Compound; Space group; Case; experimental value; Functional; Remark; Result
AgLaSrTe3; Pnma; -; -; r2SCAN+rVV10; -; "mean energy of the filled tellurium 5s states measured from the valence band edge -10.72 eV; 5p orbital population per Te atom (occupied states) 4.8; mean energy of the filled tellurium 5p states measured from the valence band edge -2.18 eV"
FeAgGe2O6; C2/c; -; -; r2SCAN meta-GGA; -; mean Fe spin magnetic moment including the spin polarization it induces 4.94 Bohr magnetons
BeNa2GeO4(102) slab; P21/c; NaO termination above Na; -; r2SCAN meta-GGA; -; surface energy γ 0.75 J/m²
LaTaO4 (lanthanum orthotantalate); I41/a; -; -; WC; -; calculated lowest direct band-gap energy E_dir 4.734 eV
SnBi2Ag3Se6; C2/m; -; -; r2SCAN meta-GGA; -; "occupied Sn 5s band center relative to the Fermi level -6.39 eV; 5p orbital population per Sn atom (occupied states) 1.8; 4p orbital population per Se atom (occupied states) 4.6; occupied Se 4p band center relative to the Fermi level -3.13 eV"
PbTiO3 (lead(II) titanate); P2/c; -; PbTiO3 (tetragonal, P4mm): highest zone-centre phonon 794 cm⁻¹ (single crystal, A1(LO3) mode, Raman); r2SCAN, harmonic; -; "minimum optical phonon frequency at q = 0 (r2SCAN, imaginary given as negative) 53 cm⁻¹; r2SCAN wavenumber of the highest optical mode at Γ excluding the non-analytical term 895 cm⁻¹; r2SCAN frequency of the softest cell-doubling mode (imaginary shown as negative) 17 cm⁻¹; largest-magnitude imaginary frequency in the r2SCAN phonon spectrum (shown as negative, 0 if none) 0 cm⁻¹; ω_max (r2SCAN) 916 cm⁻¹; mode-averaged phonon frequency ω_avg from the r2SCAN meta-GGA 317 cm⁻¹"
Co3Rh2; I4/mmm; -; -; PBEsol+DMFT; -; "maximum long-time d-shell magnetic moment in the paramagnetic phase 0.929 Bohr magnetons; max. d-shell μ_inst 1.668 Bohr magnetons; ratio of the quasiparticle effective mass to the band mass 2.254"
Zn2Pd3Nb(001) slab; P4/mmm; a half-occupied layer of Pd termination above Zn, Pd and Nb; -; r2SCAN meta-GGA; -; surface energy γ 1.74 J/m²
SrGa2I4; C2/m; -; -; r2SCAN+rVV10; -; "m_e* (DOS) 0.45 m_0; effective density of states in the conduction band at 300 K 7.6e+18 cm^-3; gap to the next-higher conduction band 0.43 eV; valence-band hole effective mass 1.1 m_0; hole DOS effective mass 1.5 m_0; VB effective density of states at 300 K 4.6e+19 cm^-3"
Bi2TeS2; R3m; -; -; r2SCANh; -; mean atomic volume 29.9 Å³ per atom
HoTlSe2; R-3m; -; -; r2SCAN with spin–orbit coupling; -; intrinsic carrier density at 900 K 2.2e+16 cm^-3
I-42d ZnSnSb2(110) on P-4m2 HgCdTe2(100) [zincblende (110)], fit 2; -; -; -; r2SCAN+rVV10 with HSE06 band edges; not checked against measurements; "E_v(film) - E_v(substrate) 0.48 eV; E_c(film) - E_c(substrate) 0.41 eV"